Computed values

Calculations on a Mn$_\text{Sn}$ center in K$_2$Au$_2$SnS$_4$ (potassium gold tin sulfide) (space group P$\bar{1}$, #2) with r2SCAN+rVV10 with HSE06 band edges yield an ε(0/+) − E$_v$ of 0.61 eV, an E$_c$ − ε(0/+) of 2.06 eV, an ε(−/0) − E$_v$ of 1.20 eV, an E$_c$ − ε(−/0) of 1.47 eV, an ε(2−/−) − E$_v$ of 2.04 eV and an E$_c$ − ε(2−/−) of 0.63 eV.

Calculations on the (130) surface of Sr4SnSe5 (space group I4) (ending in Sr4SnSe5 over Sr4SnSe5) with r2SCAN+rVV10 yield a γ$_{surf}$ of 0.46 J m-2.

With r2SCAN meta-GGA, we obtain for Y$_5$Ir intermetallic (space group C2/m, #12) a net magnetization of 0.00 Bohr magnetons per atom.

With r2SCAN meta-GGA, we obtain for Au$_4$Sb (gold antimonide) (space group Imma, #74) a small-sphere absorption in water over the 400–700 nm range of 14 μm²/μm³ and a small-sphere absorption in water over the 700–1350 nm range of 3.8 μm²/μm³.

With r2SCAN meta-GGA, we obtain for NbW$_8$ intermetallic (space group I4/mmm, #139) a colour parameter L* of 79, a colour parameter a* of 1, a b* (CIELAB color) of 4 and a CIE 1976 a,b chroma of 4.

Calculations on CaRhIrGa$_2$ intermetallic (space group P4/nmm, #129) with r2SCAN meta-GGA yield an energy width ΔE of the hyperbolic window of 0.00 eV and a mean imaginary dielectric constant ε₂ due to interband transitions at wavelengths of 800 to 2500 nm of 38.

With DFT-LDA, we obtain for Rb2BaCu (space group P-3m1) a formation energy per atom of 0.00 eV atom⁻¹.

Calculations on HfPtGe (hafnium platinum germanide) (space group Pnma, #62) with r2SCAN+SOC yield a volume per atom of 16.7 Å^3/atom.

With HISS+SOC, we obtain for SnTe (stannous telluride) (space group Pnma, #62) a calculated electronic band gap of 0.50 eV. As measured, SnTe (phase not stated) has a band gap of 0.3 eV (4 K, approximate).

With r2SCAN+rVV10, we obtain for K$_2$PdCl$_6$(111) with a Si(111) overlayer a shortest interatomic distance across the interface of 2.13 angstrom.

With r2SCAN meta-GGA, we obtain for Ta$_{10}$Ge$_6$B (space group P$\bar{3}$1m, #162) a second-order elastic constant C$_{11}$ of 399 GPa, a second-order elastic constant C$_{12}$ of 147 GPa, a second-order elastic constant C$_{13}$ of 114 GPa, a second-order elastic constant C$_{33}$ of 408 GPa, a second-order elastic constant C$_{44}$ of 102 GPa and a second-order elastic constant C$_{15}$ of 14.8 GPa.

Calculations on Sr$_8$RhPt$_2$ intermetallic (space group C2/m, #12) with r2SCAN meta-GGA yield a plasma frequency of 1.88 eV, a square root of the mean-square Fermi velocity of 3.49 ×10⁵ m/s, a ρ$_{0λ}$ product of 51.6 ×10⁻¹⁶ Ω m², a lowest Drude plasma frequency of 1.85 eV, a plasma frequency along the direction where it is highest of 1.92 eV and a ρλ product along the best axis of 50.0 ×10⁻¹⁶ Ω m².

With r2SCAN+U+rVV10, we obtain for La$_2$NiHfO$_6$ (lanthanum nickel hafnium oxide) (space group P2$_1$/c, #14) a formation energy per atom of -3.35 eV atom⁻¹.

Calculations on a neutral V$_\text{Te}$ center in In$_2$TeS$_4$ (space group I4/m, #87) (28-atom cell, from the pure elements) with HSE06 hybrid DFT (remark: doubtful: it includes the strain energy of another functional's geometry) yield an E$_f$ of 2.71 eV.

Calculations on MgCo$_3$MnO$_8$ (magnesium cobalt manganese oxide) (space group C2, #5) with r2SCAN+U yield a band gap pressure coefficient of 10.7 meV/GPa, a calculated hydrostatic deformation potential of the gap (dE_g/dlnV) of -1.07 eV, a calculated a$_V$ (lowest direct gap) of -1.07 eV, a relative change in magnetic moment per unit volumetric strain, (dM/M)/(dV/V) of 0.57 and a bulk modulus (K) of 100 GPa.

Calculations on Ta(110) deposited on fluorite-structured CoSi$_2$(111) with r2SCAN+rVV10 yield an equilibrium interfacial distance d$_0$ of 2.01 angstrom.

Calculations on C$_{18}$H$_{14}$BrN$_3$O$_2$S (space group P$\bar{1}$, #2) with r2SCAN+rVV10 yield an energy offset between the first and second valence bands of 0.00 eV.

With r2SCAN meta-GGA, we obtain for the (110) surface of Ca2ZnGa6 (space group C2/m) (20.1 Å film) a ⟨d$_{NN}$⟩ of 2.705 angstrom, a slab thickness d between the centres of the outermost atoms of 19.36 angstrom and a minimum distance between any two atoms of 2.537 angstrom.

Calculations on LaMg$_2$GaSn intermetallic (space group I4mm, #107) with r2SCAN meta-GGA yield a worst-axis ρ$_{0λ}$ of 26.0 ×10⁻¹⁶ Ω m².

Calculations on holes in MgBeSi2As4 (space group I-4) with r2SCAN+SOC yield a peak thermoelectric power factor per relaxation time at 300 K of 11 ×10¹⁰ W/(m K² s), a peak thermoelectric power factor per relaxation time at 600 K of 41 ×10¹⁰ W/(m K² s) and a peak thermoelectric power factor per relaxation time at 900 K of 72 ×10¹⁰ W/(m K² s).

With HSE06 hybrid DFT, we obtain for a Ge$_\text{Hf}$ center in La$_{18.18}$Hf$_{18.18}$O$_{63.64}$ glass (mean over sites) (remark: this method failed its lab check; a learned potential made the glass) an ε(0/+) − E$_v$ of 0.78 eV, an E$_c$ − ε(0/+) of 4.55 eV, an ε(−/0) − E$_v$ of 4.24 eV, an E$_c$ − ε(−/0) of 1.09 eV, an ε(2−/−) − E$_v$ of 2.88 eV and an E$_c$ − ε(2−/−) of 2.45 eV.

With r2SCAN meta-GGA, we obtain for Ag2F3 (space group C2/c) a band gap pressure coefficient of -47.7 meV/GPa, a calculated hydrostatic deformation potential of the gap (dE_g/dlnV) of 1.95 eV, a calculated a$_V$ (lowest direct gap) of 1.06 eV, a relative change in magnetic moment per unit volumetric strain, (dM/M)/(dV/V) of -0.24 and a bulk modulus (K) of 41.0 GPa.

With r2SCAN meta-GGA, we obtain for the (001) SrMn$_2$Co$_2$Al$_2$Ge$_2$ surface (space group I4mm, #107) a γ$_{surf}$ of 0.98 J m-2.

Calculations on YOF(0001) on a ZrSe$_2$(0001) substrate with r2SCAN+rVV10 with HSE06 band edges yield a valence band offset (YOF relative to ZrSe$_2$) of -1.25 eV and a conduction band offset (YOF relative to ZrSe$_2$) of 4.56 eV.

With r2SCAN and PBEsol+U, we obtain for CrVS$_3$ (chromium vanadium sulfide) (space group P2$_1$/m, #11) a ν of the strongest IR band of 326 1/cm, an absolute infrared intensity of the most intense band of 239 km/mol, an IR intensity summed over all modes of 1075 km/mol and a highest longitudinal-optic (LO) polar mode frequency of 421 1/cm.

With r2SCAN meta-GGA, we obtain for Er$_2$Be$_2$GeO$_7$ (space group P$\bar{4}$2$_1$m, #113) a first-neighbor distance r(Be–O) of 1.56 angstrom, a first-neighbor distance r(Ge–O) of 1.74 angstrom and a first-neighbor distance r(Er–O) of 2.22 angstrom.

With r2SCAN meta-GGA, we obtain for a self-trapped hole in Mg3TeO6 (space group R-3) a polaron stabilization energy of 0.80 eV, a height of the level above the top of the valence band of 2.18 eV, an energy cost of the lattice distortion of 1.38 eV and a hopping barrier of 0.14 eV.

With DD-RSH-CAM, we obtain for a Sn$_\text{Bi}$ center in SrBi$_2$O$_4$ (strontium bismuth oxide) (space group C2/m, #12) (site 4i at 0.42 0 0.73) an ε(−/+) − E$_v$ of 2.72 eV and an E$_c$ − ε(−/+) of 2.09 eV.

With r2SCAN+rVV10, we obtain for Mg$_3$SeS$_2$ (space group Cc, #9) a crystal density of 2.53 g/cm3, an energy relative to competing phases of 50 meV/atom and an E$_{coh}$ of 3.96 eV atom⁻¹.

With r2SCAN+rVV10, we obtain for ZnIn2Te2S2 (space group C2) a m$_h$* (∥ a) of 0.14 m_0, a hole effective mass along the b axis of 1.3 m_0 and a hole effective mass m$_h$* normal to the (001) plane of 10 m_0.

Calculations on Y$_2$RhIrGe$_2$ (yttrium rhodium iridium germanide) (space group Pmc2$_1$, #26) with r2SCAN meta-GGA yield a ⟨q$_{Bader}$⟩(Y) of 1.70 e, a ⟨q$_{Bader}$⟩(Rh) of -1.08 e, a ⟨q$_{Bader}$⟩(Ir) of -1.49 e and a ⟨q$_{Bader}$⟩(Ge) of -0.41 e.

With r2SCAN meta-GGA, we obtain for Mg$_4$ZnGa$_2$ intermetallic (space group Cmcm, #63) a worst-axis ρ$_{0λ}$ of 16.1 ×10⁻¹⁶ Ω m².